First-principles data

## Ba3PdIn3Sn2 in P-62m
r2SCAN results
V_zz at the Sn nucleus: -30.9 ×10²¹ V/m²
(V_xx − V_yy)/V_zz at the Sn site: 0.00

## orthorhombic MgB₇(001) covered by cubic SrF₂(110), coincidence cell 2
r2SCAN+rVV10 with HSE06 band edges results
valence band offset (SrF₂ relative to MgB₇): -5.15 eV
conduction band offset (SrF₂ relative to MgB₇): 1.77 eV

## Ti₆NbMo₂ in P3̄m1, trigonal
r2SCAN results
ρλ along the worst axis: 14.4 ×10⁻¹⁶ Ω m²
degree of transport spin polarisation: 16 %

## HfF4 in P42/m
r2SCAN results
cohesive energy including spin-orbit coupling: 5.98 eV/atom
measured: HfF4 (C2/c): cohesive energy = 5.97 eV per atom (heats of formation)

## oxygen difluoride in I4₁/amd, tetragonal, at 1 GPa
rVV10 results
mean atomic volume: 14.2 Å³ per atom

## Ni₅AuSn₆ in R3̄, rhombohedral, at 8 GPa
LDA results
DOS within ~0.4 eV of E_F: 0.436 states/eV per atom

## Pb3SnS4 in R-3m, at 8 GPa
r2SCAN results
a: 4.043 angstrom
unit-cell edge length c: 39.65 angstrom
mass per unit volume: 7.710 g cm⁻³
⟨d_NN⟩: 2.849 angstrom
shortest Pb nearest-neighbour distance: 2.874 angstrom
distance from lead to the furthest atom in its first coordination sphere: 2.883 angstrom

## La4RuSn2 in C2/m
r2SCAN results
DOS at the Fermi level: 0.66 per eV per atom

## Pb₂MnReO₆ in C2/m, monoclinic
HSE06 results
largest magnitude of the magnetisation integrated over one Mn-centred atomic sphere: 4.21 μB
largest magnitude of the magnetisation integrated over one Re-centred atomic sphere: 0.40 μB

## CaMnBi₂ in P4/nmm, tetragonal
r2SCAN+rVV10 results
Ca 3d partial density of states at the Fermi level per eV per Ca atom: 0.31
Mn 3d partial density of states at the Fermi level per eV per Mn atom: 0.057
Bi 6s partial density of states at the Fermi level per eV per Bi atom: 0.007
Bi 6p partial density of states at the Fermi level per eV per Bi atom: 0.25

## glassy Zr–O (33.3 at.% Zr and 66.7 at.% O), Ga at the Zr position (Ga_Zr), mean over sites, Fermi level at the valence band's top, against α-Ga and ω-Zr
r2SCAN results
remark: the same calculation in HSE06 failed its lab check; a learned potential made the glass
formation energy in charge state 0: 7.29 eV
formation energy in charge state -1: 7.60 eV
formation energy in charge state -2: 11.52 eV
formation energy in charge state -3: 15.07 eV

## Sc₇P₃ in P6₃mc, hexagonal
r2SCAN results
V_zz at the P nucleus: -3.15 ×10²¹ V/m²
(V_xx − V_yy)/V_zz at the P site: 0.45

## CsLiHgTe₂ in I4̄m2, tetragonal, Te interstitial (Teᵢ), at the allowed chemical potentials that minimize its formation energy
r2SCAN+rVV10 with HSE06 band edges results
defect formation enthalpy with the Fermi energy at midgap: 1.53 eV

## B₄SbAsP₂ in Pm, monoclinic, periodic 1/1 multilayer
MS2 results
remark: doubtful: it includes the strain energy of another functional's geometry
formation energy: -0.13 eV/atom

## Ag₇Cu in P4/mmm, tetragonal, (110) in-plane biaxial strain of -2%
GFN1-xTB (tight binding) results
elastic strain energy: 4.578 meV/atom
mean biaxial stress (tension positive): -2.042 GPa

## TlNb12Te16 in Cm
r2SCAN+rVV10 results
formation energy: -0.56 eV/atom